We ran r2SCAN on Sc4Zr2Ga3N3 in C2/c and found that its cell volume (48 atoms) is 761.8 Å³.